{"compound": "AuCaGaMg2", "space_group": "Fmm2, #42", "method": "r²SCAN", "conventional cell volume [Å³]": 448.2, "number of formula units Z": 4}
{"compound": "Eu4Os6O19", "space_group": "I23", "method": "r²SCAN", "conventional cell volume [Å³]": 740.7, "number of atoms in the cell": 58}
{"compound": "ZrSeS", "space_group": "P3m1", "method": "r²SCAN+rVV10", "conventional cell volume (Z = 1) [Å³]": 72.78}
{"compound": "AsAuKRb", "space_group": "P21/m, #11", "method": "PET-OMat-S (machine-learned potential)", "conventional cell volume (Z = 2) [Å³]": 263.1}